Calculated properties

With DFT (r2SCAN), we obtain for Ag6PuF12 (R-3) a volume of the conventional unit cell (hexagonal axes, 57 atoms) of 901.7 Å³.
Calculations on Cu₅Fe₂Cr₃O₁₀ (C2/m) with hybrid DFT (HSE06) yield a cell volume V of 445.2 Å³, a number of formula units Z of 2 and a volume per atom of 11.13 Å³.
Calculations on K2Mg2PSb (P4mm) with TPSS yield a unit cell volume (6 atoms) of 174.2 Å³.
Calculations on Sr₂Mg₃Se₅ (R3̄m) with r2SCAN+rVV10 yield a cell volume V (hexagonal axes) of 722.4 Å³ and a number of atoms in the cell of 30.
With r2SCAN+SOC, we obtain for La₂RhSe (R3̄m) a cell volume V (hexagonal axes, Z = 3) of 333.2 Å³.
With rVV10, we obtain for Sn2Ge6TeSSe6 (Cm) a volume of the conventional unit cell (32 atoms) of 844.5 Å³ and a volume per atom of 26.39 Å³.
Calculations on Mn4Ni3Pd (Im-3m) with DFT-LDA yield a volume of the unit cell (Z = 2) of 186.8 Å³ and a volume per atom of 11.67 Å³.
Calculations on Sc3GeS2 (P-3m1) with r2SCAN+D3(BJ)-ATM yield a unit cell volume (Z = 1) of 111.9 Å³.